DFT results

Q: What does HSE06 give for the (010) surface of ZnVO3 (space group P-1) (ending in O over VO, from the bulk band edges)?
A: The surface ionisation energy is 6.55 eV.

Q: What does r²SCAN give for Ta8Ru (space group I4/mmm) (remark: metallic, and in good metals electrons carry most of the heat)?
A: The bulk modulus divided by modulus of rigidity is 3.37, the longitudinal speed of sound is 4.29 km/s, the transverse sound velocity is 1.98 km/s, the mean acoustic wave velocity is 2.23 km/s, the Debye temperature (Θ$_{D}$) is 256 K and the minimum lattice contribution to the thermal conductivity is 0.68 W/(m·K).

Q: What does r²SCAN give for Na$_{2}$OsO$_{4}$ (space group #189)?
A: The conduction-band density-of-states effective mass is 13 m_0, the effective density of states for electrons at T = 300 K is 1.2e+21 per cm³, the energy separation between the two lowest conduction bands is 0.00 eV, the effective hole mass is 1.5 m_0, the hole DOS effective mass is 10 m_0 and the effective density of states in the valence band at 300 K is 8.3e+20 per cm³.

Task: estimate the r²SCAN result for Li$_{2}$CuZnF$_{8}$ (space group #65).
Answer: net magnetization 0.21 T and DOS spin polarization at E$_{F}$ 26 %

Task: estimate the r²SCAN result for VIr$_{3}$Al$_{2}$ (space group #123).
Answer: ω$_{p}$ 4.56 eV, √⟨v_F²⟩ 6.37 ×10⁵ m/s, product of resistivity and mean free path 16.4 ×10⁻¹⁶ Ω m², min. plasma freq. 4.24 eV, maximum plasma frequency 5.16 eV and electrical resistivity times electron mean free path (ρ·λ) for transport along the best axis 13.4 ×10⁻¹⁶ Ω m²

Task: estimate the r²SCAN result for CuNb$_{2}$O$_{6}$ (001) (space group #60) (terminated by O over O and O).
Answer: site-projected magnetic moment of the outermost Cu atoms 0.67 μB

Q: What does r²SCAN give for Ti$_{3}$Pt$_{4}$Cu (space group #51)?
A: The magnetic moment per atom is 0.00 μB per atom.

Task: estimate the r²SCAN, harmonic result for W$_{2}$Si (space group #140).
Answer: lowest optical phonon frequency ω$_{opt}$(Γ) in r2SCAN (< 0 if imaginary) 113 cm⁻¹, highest optical phonon frequency at the Gamma point calculated with r2SCAN without LO/TO splitting 498 cm⁻¹, r2SCAN frequency of the softest cell-doubling mode (imaginary shown as negative) 92 cm⁻¹, frequency of the leading phonon instability in r²SCAN (negative, 0 if no mode is unstable) 0 cm⁻¹, upper limit of the r2SCAN phonon spectrum 516 cm⁻¹ and ⟨ω$_{ph}$⟩ (r2SCAN) 231 cm⁻¹

Task: estimate the PET-OMat-S (machine-learned potential) result for Ti2HfSn (space group Cmcm).
Answer: bulk modulus K 108 GPa

Q: What does GGA-PBEsol give for YMnC$_{2}$ (space group #38)?
A: The bulk modulus K is 163 GPa.

Task: estimate the HSE06 result for Be hopping between interstitial positions in wurtzite ZnO (2+ charge state) (remark: this method missed its lab check).
Answer: ΔE$_{m}$ for migration in the (0 0 1) plane 0.77 eV

Q: What does HSE06 give for AuZrPO5 (space group C2/c) (on the lattice of AgZrPO5)?
A: The calculated minimum direct band gap is 3.554 eV.